Computed values

K2O7Si2Sn2 in P-3m1, #164; DFT (r2SCAN); unit-cell volume (Z = 1): 203.5 Å³
Al3Cl12Ho in P3112, #151; r²SCAN+rVV10; unit-cell volume (48 atoms): 1411 Å³
LiBrF4 in C2/c; DFT (r2SCAN); unit-cell volume: 335.8 Å³; number of atoms in the cell: 24
Cu2NiSn3 in Cmmm, #65; DFT (r2SCAN); unit-cell volume (Z = 2): 219.0 Å³; volume per atom: 18.25 Å³
Pt5Ta3W2 in P4/mmm, #123; DFT (LDA); unit-cell volume (Z = 1): 153.4 Å³
AgF8Li2Ti in Cmmm, #65; DFT (r2SCAN); unit-cell volume (Z = 2): 281.8 Å³
Fe4MnNiPt4 in P4mm, #99; PET-OMat-S (machine-learned potential); unit-cell volume: 136.5 Å³; number of formula units Z: 1
CSi7 in R3, #146; DFT-PBEsol (remark: doubtful: the cells may differ in a second way, such as a distortion that only some of them made, so their differences needn't come from the stated change); unit-cell volume (hexagonal axes): 357.2 Å³; number of formula units Z: 3
MnCr2O4 in Fd-3m; hybrid DFT (HSE06); unit-cell volume (56 atoms): 597.5 Å³
MoTa3W2 in Cmm2, #35; DFT (LDA); unit-cell volume: 193.9 Å³; number of formula units Z: 2
MnPb2 in I4/mcm; MACE-MPA-0 (machine-learned potential) (remark: not the ground state); unit-cell volume: 294.0 Å³; number of formula units Z: 4
C5Hf6Sb2 in R-3m, #166; r²SCAN+rVV10; unit-cell volume (hexagonal axes): 612.3 Å³; number of atoms in the cell: 39
Ga6Nb4Si3Zn3 in Pmm2, #25; PET-OMat-S (machine-learned potential); unit-cell volume (16 atoms): 248.6 Å³
Al5Mo in P6322, #182; DFT-PBEsol; unit-cell volume (Z = 2): 181.8 Å³
AgIn5La in P4/mmm, #123; r²SCAN+SOC; unit-cell volume: 180.5 Å³; number of atoms in the cell: 7; volume per atom: 25.79 Å³
LiCl in I4/mmm; DFT-PBE; unit-cell volume: 68.09 Å³; number of formula units Z: 2
Ag2AuSn in P4/mmm, #123; MACE-MPA-0 (machine-learned potential); unit-cell volume: 78.36 Å³; number of atoms in the cell: 4
O7ScSi2Y in C2, #5; DFT-PBE; unit-cell volume: 273.9 Å³; number of formula units Z: 2
Cu2SnV in Ama2, #40; DFT-PBE; unit-cell volume: 241.7 Å³; number of atoms in the cell: 16
AlCuNi4P in P4/mmm, #123; rVV10; unit-cell volume (Z = 1): 83.89 Å³
C5Si in P3m1; DFT (r2SCAN); unit-cell volume: 43.49 Å³; number of formula units Z: 1
TaNb2N3 in P-3m1; DFT-PBEsol; unit-cell volume: 63.00 Å³; number of formula units Z: 1; volume per atom: 10.50 Å³
Hf2Rh3Y2 in R-3m, #166; MACE-MPA-0 (machine-learned potential); unit-cell volume (hexagonal axes, Z = 3): 448.2 Å³
Ba2O6SnTi in Amm2, #38; MACE-MPA-0 (machine-learned potential); unit-cell volume (Z = 2): 281.6 Å³